Calculated properties

DFT-LDA predicts that a sheet of monoclinic VSnS$_4$ (P2/m) (1-layer) has a DOS within ~0.2 eV of E$_F$ of 0.438 states/eV per atom, a near-E$_F$ spin polarization of 44.03 % and a highest spin magnetic moment among all atomic sites of 0.788 μ_B.

DFT (PBEsol) predicts that L12 LaPd3 (Pm-3m) (-3.6% biaxial strain in the (001) plane, other dimensions held) has a ⟨v$_F$⟩ of 7.488 10⁵ m/s, a Drude plasma energy ħω_p averaged over directions of 4.781 eV, an ω$_p$ (basal plane) of 4.748 eV, a ħω_p,c of 4.845 eV, a directionally averaged resistivity–mean free path product of 18.02 10⁻¹⁶ Ω m² and a basal-plane ρλ of 18.28 10⁻¹⁶ Ω m².